compound  space group  system  theory  result  lab value
MnFe  Pm-3m  -1.5% uniaxial strain along [111]  DFT-PBEsol  a 2.765 Å; density 8.706 g cm⁻³; mean NN distance 2.365 Å; shortest Fe–neighbor distance in the first coordination shell 2.365 Å; largest Fe–ligand distance in the first coordination shell 2.404 Å; mean ε_trans 0.352 %  -
rock-salt RbBr  Fm-3m  -  DFT-PBEsol  a 6.843 Å; density 3.428 g cm⁻³; mean NN distance 3.421 Å; avg. distance from Rb to its 6 NNs 3.421 Å  a = 6.85 Å, density = 3.4 g/cm³
PbZn2PSb  P4mm  at 2 GPa  DFT-r2SCAN  a 4.016 Å; unit cell dimension c 7.580 Å; density 6.665 g cm⁻³; mean NN distance 2.672 Å; shortest P–neighbor distance in the first coordination shell 2.546 Å; largest P–ligand distance in the first coordination shell 2.546 Å  -
ordered Hf₀.₅Zr₀.₅O₂  P2₁  -  DFT-PBEsol  a 5.026 Å; b 5.047 Å; unit cell dimension c 5.232 Å; density 8.352 g cm⁻³; mean NN distance 2.061 Å; lattice parameter β (conventional cell) 90.00 °  -